Simulation summary

r²SCAN run on V4CrRh [P-3m1] finished: volume of the conventional unit cell (78 atoms) = 1028 Å³, volume per atom = 13.18 Å³
vdW-DF2 run on YCuIn [C2/m] finished: unit cell volume = 281.5 Å³, number of atoms in the cell = 12
r²SCAN run on Cr3Si-type Ti3Pt finished: cell volume (8 atoms) = 126.7 Å³
GGA-PBEsol run on TiNbSi2 [Cmmm] finished: unit cell volume (8 atoms) = 119.3 Å³
r²SCAN run on Mg4TiN4 [P-1] finished: conventional cell volume = 213.7 Å³, number of atoms in the cell = 18
LDA run on hexagonal-diamond Ge [P6_3/mmc] finished: conventional cell volume (4 atoms) = 90.35 Å³
GGA-PBEsol run on Hf2TiMoSi4 [Pmm2] finished: unit cell volume = 125.7 Å³, number of formula units Z = 1, volume per atom = 15.71 Å³
GGA-PBEsol run on TaNbB4 [Pmmm] finished: volume of the unit cell = 54.38 Å³, number of formula units Z = 1, volume per atom = 9.064 Å³